DFT results

r2SCAN predicts that Zr4Ni3Ir (No. 25) has a shortest Ni–Ni distance of 2.62 Å, a NN Zr–Ni separation of 2.68 Å and a NN Zr–Ir separation of 2.70 Å.

r2SCAN predicts that Sr5Si7 (P-62m) has a shortest Si–Si distance of 2.43 Å and a NN Sr–Si separation of 3.11 Å.

r2SCAN gives Ti4SiN3 (No. 194) a NN Ti–N separation of 2.08 Å and a NN Ti–Si separation of 2.66 Å.

r2SCAN predicts that In2Hf3S6 (No. 12) has a NN Hf–S separation of 2.55 Å and a NN In–S separation of 2.95 Å.

r2SCAN+rVV10 gives CdInAsS (No. 160) a NN In–S separation of 2.53 Å, a NN Cd–S separation of 2.59 Å and a NN In–As separation of 2.59 Å.

r2SCAN predicts that CaPtRhO6 (No. 163) has a NN Rh–O separation of 1.95 Å, a NN Pt–O separation of 1.97 Å and a NN Ca–O separation of 2.36 Å.

r2SCAN+rVV10 gives C8H7CdFO6 (No. 2) a NN H–O separation of 0.97 Å, a NN H–C separation of 1.08 Å, a NN C–O separation of 1.25 Å, a NN C–F separation of 1.34 Å, a shortest C–C distance of 1.38 Å and a NN Cd–O separation of 2.24 Å.

r2SCAN gives Ca8Mg2Cu (No. 12) a NN Ca–Cu separation of 2.88 Å and a NN Ca–Mg separation of 3.37 Å.

r2SCAN+rVV10 predicts that C12H17ClFNO (P21) has a NN H–O separation of 0.98 Å, a NN H–N separation of 1.03 Å, a NN C–H separation of 1.08 Å, a NN C–F separation of 1.36 Å, a shortest C–C distance of 1.38 Å and a NN H–Cl separation of 2.09 Å.

r2SCAN gives Pd6SnTe2 (No. 107) a NN Pd–Te separation of 2.61 Å, a NN Pd–Sn separation of 2.80 Å and a shortest Pd–Pd distance of 2.82 Å.

r2SCAN gives MoMnRh14 (No. 123) a NN Mo–Rh separation of 2.68 Å, a shortest Rh–Rh distance of 2.68 Å and a NN Mn–Rh separation of 2.69 Å.

r2SCAN gives Cu7Ag (No. 12) a shortest Cu–Cu distance of 2.50 Å and a NN Cu–Ag separation of 2.61 Å.

r2SCAN+rVV10 predicts that Y3SnSe6 (No. 36) has a NN Sn–Se separation of 2.65 Å and a NN Y–Se separation of 2.83 Å.

r2SCAN predicts that LaPtZn2Ga (Imm2) has a NN Pt–Zn separation of 2.51 Å, a NN Pt–Ga separation of 2.55 Å, a shortest Zn–Zn distance of 2.55 Å and a NN La–Pt separation of 3.27 Å.

r2SCAN gives LaNiPtSn2 (No. 11) a NN Ni–Sn separation of 2.52 Å, a NN Pt–Sn separation of 2.68 Å and a NN La–Ni separation of 2.99 Å.

r2SCAN predicts that ZrRhGa2 (No. 63) has a NN Rh–Ga separation of 2.52 Å and a NN Zr–Rh separation of 2.76 Å.

r2SCAN gives BaUZrO6 (No. 163) a NN U–O separation of 2.08 Å, a NN Zr–O separation of 2.10 Å and a NN Ba–O separation of 2.74 Å.

r2SCAN predicts that HfZrPt6 (P4/mmm) has a NN Hf–Pt separation of 2.83 Å, a shortest Pt–Pt distance of 2.83 Å and a NN Zr–Pt separation of 2.84 Å.

r2SCAN gives Cu12ZnGa3 (No. 123) a shortest Cu–Cu distance of 2.56 Å, a NN Cu–Zn separation of 2.56 Å and a NN Cu–Ga separation of 2.57 Å.

r2SCAN gives Ag2ScNpO6 (P21/c) a NN Np–O separation of 2.02 Å, a NN Sc–O separation of 2.10 Å and a NN Ag–O separation of 2.36 Å.

r2SCAN gives Li3Sn2 (P21/m) a shortest Li–Li distance of 2.86 Å, a NN Li–Sn separation of 2.89 Å and a shortest Sn–Sn distance of 2.96 Å.

r2SCAN gives La5Tl3 (No. 140) a shortest La–La distance of 3.22 Å, a shortest Tl–Tl distance of 3.22 Å and a NN La–Tl separation of 3.32 Å.

r2SCAN predicts that Pd2Ag2Al (No. 139) has a NN Pd–Al separation of 2.57 Å and a NN Pd–Ag separation of 2.88 Å.

r2SCAN predicts that TiIrAl3 (No. 221) has a NN Ir–Al separation of 2.57 Å, a shortest Al–Al distance of 2.73 Å and a NN Ti–Al separation of 2.76 Å.

r2SCAN gives Ca2Pt3Si5 (Ibam) a NN Pt–Si separation of 2.38 Å and a NN Ca–Si separation of 3.01 Å.

r2SCAN+rVV10 predicts that RbZnScTe3 (No. 63) has a NN Zn–Te separation of 2.62 Å, a NN Sc–Te separation of 2.95 Å and a NN Rb–Te separation of 3.65 Å.

r2SCAN gives YScAsSe (No. 160) a NN Sc–As separation of 2.67 Å, a NN Y–As separation of 2.84 Å and a NN Sc–Se separation of 2.86 Å.

r2SCAN+rVV10 gives C14H12Cl2CuN4S2 (No. 4) a NN H–Cl separation of 2.24 Å and a NN Cu–Cl separation of 2.30 Å.

r2SCAN+rVV10 predicts that C9H4ClErN2O8 (No. 2) has a NN N–H separation of 1.01 Å, a NN C–H separation of 1.08 Å, a NN C–O separation of 1.26 Å, a NN C–N separation of 1.31 Å, a shortest C–C distance of 1.38 Å and a NN O–Cl separation of 1.41 Å.

r2SCAN+rVV10 gives Na2Cd3Br8 (No. 12) a NN Cd–Br separation of 2.72 Å and a NN Na–Br separation of 2.83 Å.

r2SCAN gives BaMgP2O7 (P21/c) a NN P–O separation of 1.50 Å, a NN Mg–O separation of 1.99 Å and a NN Ba–O separation of 2.71 Å.

r2SCAN+U gives double perovskite Ba2MnWO6 (Fm-3m) a NN W–O separation of 1.93 Å, a NN Mn–O separation of 2.18 Å and a NN Ba–O separation of 2.91 Å.